Calculated properties

With r2SCAN, we obtain for V3Cr3Ge2 (R32) (-1.6% biaxial strain in the (0001) plane) a perpendicular strain ε⊥ along the (0001) normal of 1.280 %.
With HSE06, we obtain for In5AlP4As2 (P3m1, #156) (+1.6% equibiaxial strain in (0001)) a perpendicular strain ε⊥ along the (0001) normal of -0.797 %.
With r2SCAN, we obtain for Ge6SiC (P3m1, #156) (-2.4% equibiaxial strain in (0001)) a perpendicular strain ε⊥ along the (0001) normal of 0.812 %.
With r2SCAN, we obtain for VMn2GaO6 (R3, #146) (+1.6% equibiaxial strain in (0001)) a perpendicular strain ε⊥ along the (0001) normal of -1.378 %.
With r2SCAN, we obtain for PdPt3Se8 (R-3) (+2.4% biaxial strain in the (0001) plane) a perpendicular strain ε⊥ along the (0001) normal of -2.713 %.
With r2SCAN+D3(BJ), we obtain for Ta2SnS4Se2 (P3m1, #156) (-1.2% equibiaxial strain in (0001)) a perpendicular strain ε⊥ along the (0001) normal of 0.261 %.
Calculations on PtNi5 (P-6m2, #187) (-0.75% equibiaxial strain in (0001)) with PBEsol yield a perpendicular strain ε⊥ along the (0001) normal of 0.661 %.
With r2SCAN, we obtain for ZrRh4Ga3 (R-3m, #166) (-1% equibiaxial strain in (0001)) a perpendicular strain ε⊥ along the (0001) normal of 1.109 %.